Calculated properties

According to DFT-r2SCAN, Ba2AgZn4Si3 (space group No. 115) has an E above hull of 61 meV/atom, a cohesive energy Ec of 2.98 eV/atom, a density of states at the Fermi level of 0.32 per eV per atom, a bare linear specific-heat coefficient γb of 7.5 mJ/(mol K²) and a density ρ of 5.76 g cm⁻³. At the DFT-r2SCAN level, IrCu5 (space group No. 12) shows an E above hull of 51 meV/atom, a cohesive energy Ec of 4.38 eV/atom, a density of states at the Fermi level of 0.53 per eV per atom, a bare linear specific-heat coefficient γb of 7.56 mJ/(mol K²), a density ρ of 11.71 g cm⁻³ and a formation enthalpy with spin-orbit coupling of 0.045 eV/atom. At the r2SCAN+rVV10 level, BaCu2Sb3 (space group No. 139) shows an E above hull of 78 meV/atom, a cohesive energy Ec of 3.53 eV/atom, a density of states at the Fermi level of 0.24 per eV per atom, a bare linear specific-heat coefficient γb of 3.36 mJ/(mol K²), a density ρ of 7.08 g cm⁻³ and a formation enthalpy with spin-orbit coupling of -0.385 eV/atom. At the DFT-r2SCAN level, AlB2-type LuB2 (space group P6/mmm) shows an E above hull of 0.0 meV/atom, a cohesive energy Ec of 6.34 eV/atom, a density of states at the Fermi level of 0.26 per eV per atom, a bare linear specific-heat coefficient γb of 1.86 mJ/(mol K²) and a density ρ of 9.79 g cm⁻³. Experiment gives it a density of 9.76 g/cm³ (AlB2 type, calculated from lattice constants).